Calculated properties

monoclinic HfO₂, defect pair of a strontium dopant on a hafnium site and a silicon dopant on a hafnium site
functional: HSE06
remark: some electrons of Si_Hf–Sr_Hf(-4) may be the host's own; some electrons of Si_Hf(-2) may be the host's own
binding energy (positive if bound) for Si_Hf′′ + Sr_Hf′′ → (Si_Hf-Sr_Hf)′′′′: -0.24 eV